DFT-r2SCAN predicts that Sc4Fe3Al16 [P4/mmm] has a Sc 3d PDOS per atom integrated over occupied states of 2.1, a Sc 3d-band center vs. E_F (occupied states) of -2.05 eV, a Fe 3d PDOS per atom integrated over occupied states of 7.1, a Fe 3d-band center vs. E_F (occupied states) of -2.07 eV, an Al 3p PDOS per atom integrated over occupied states of 2.2 and an Al 3p-band center vs. E_F (occupied states) of -3.45 eV.
DFT-r2SCAN predicts that intermetallic Ba2Ir3PtSn4 [#115] has a Ba 5p PDOS per atom integrated over occupied states of 6.0, a Ba 5p-band center vs. E_F (occupied states) of -13.28 eV, an Ir 5d PDOS per atom integrated over occupied states of 8.3, an Ir 5d-band center vs. E_F (occupied states) of -2.29 eV, a Pt 5d PDOS per atom integrated over occupied states of 9.2 and a Pt 5d-band center vs. E_F (occupied states) of -3.35 eV.
r²SCAN+rVV10 gives BeN6O14 [#43] a N 2p PDOS per atom integrated over occupied states of 2.0, a normalized first moment of the occupied N 2p projected density of states about the VBM of -8.09 eV, an O 2p PDOS per atom integrated over occupied states of 4.3 and a normalized first moment of the occupied O 2p projected density of states about the VBM of -3.80 eV.
DFT-r2SCAN predicts that intermetallic MgCo5Al4 [#123] has a Co 3d PDOS per atom integrated over occupied states of 8.1, a Co 3d-band center vs. E_F (occupied states) of -1.67 eV, an Al 3p PDOS per atom integrated over occupied states of 2.4 and an Al 3p-band center vs. E_F (occupied states) of -4.14 eV.
r²SCAN+rVV10 gives cadmium phosphorus triselenide (Cd2P2Se6) [#148] a Cd 4d PDOS per atom integrated over occupied states of 10, a normalized first moment of the occupied Cd 4d projected density of states about the VBM of -8.09 eV, a P 3p PDOS per atom integrated over occupied states of 3.0, a Se 4p PDOS per atom integrated over occupied states of 4.6 and a normalized first moment of the occupied Se 4p projected density of states about the VBM of -2.43 eV.
DFT-r2SCAN gives intermetallic Sc5Co4Al [#123] a Sc 3d PDOS per atom integrated over occupied states of 2.0, a Sc 3d-band center vs. E_F (occupied states) of -1.70 eV, a Co 3d PDOS per atom integrated over occupied states of 7.9, a Co 3d-band center vs. E_F (occupied states) of -1.73 eV, an Al 3p PDOS per atom integrated over occupied states of 2.5 and an Al 3p-band center vs. E_F (occupied states) of -2.39 eV.
DFT-r2SCAN gives Hf3AlCN [P-3m1] a Hf 5d PDOS per atom integrated over occupied states of 2.8, a Hf 5d-band center vs. E_F (occupied states) of -3.21 eV, an Al 3p PDOS per atom integrated over occupied states of 2.2, an Al 3p-band center vs. E_F (occupied states) of -2.50 eV, a C 2p PDOS per atom integrated over occupied states of 3.3 and a C 2p-band center vs. E_F (occupied states) of -3.33 eV.
DFT-r2SCAN gives intermetallic ScPt5Al [#123] a Sc 3d PDOS per atom integrated over occupied states of 1.8, a Sc 3d-band center vs. E_F (occupied states) of -2.81 eV, a Pt 5d PDOS per atom integrated over occupied states of 9.0, a Pt 5d-band center vs. E_F (occupied states) of -3.06 eV, an Al 3p PDOS per atom integrated over occupied states of 2.3 and an Al 3p-band center vs. E_F (occupied states) of -3.76 eV.
DFT-r2SCAN predicts that intermetallic Y6Fe [#62] has an Y 4d PDOS per atom integrated over occupied states of 2.0, an Y 4d-band center vs. E_F (occupied states) of -1.17 eV, a Fe 3d PDOS per atom integrated over occupied states of 7.0 and a Fe 3d-band center vs. E_F (occupied states) of -1.63 eV.
DFT-r2SCAN gives Rh5GeB2 [#71] a B 2p PDOS per atom integrated over occupied states of 2.3 and a B 2p-band center vs. E_F (occupied states) of -4.69 eV.
DFT-r2SCAN gives dolomite-type BaTi(BO3)2 [R-3] a Ba 5p PDOS per atom integrated over occupied states of 5.9, a normalized first moment of the occupied Ba 5p projected density of states about the VBM of -10.62 eV, a Ti 3d PDOS per atom integrated over occupied states of 1.9, a normalized first moment of the occupied Ti 3d projected density of states about the VBM of -3.90 eV, a B 2p PDOS per atom integrated over occupied states of 1.0 and a normalized first moment of the occupied B 2p projected density of states about the VBM of -4.66 eV.
DFT-r2SCAN predicts that Y2Fe3Al14 [P63/mmc] has an Y 4d PDOS per atom integrated over occupied states of 2.3, an Y 4d-band center vs. E_F (occupied states) of -2.31 eV, a Fe 3d PDOS per atom integrated over occupied states of 7.2, a Fe 3d-band center vs. E_F (occupied states) of -1.33 eV, an Al 3p PDOS per atom integrated over occupied states of 2.2 and an Al 3p-band center vs. E_F (occupied states) of -3.82 eV.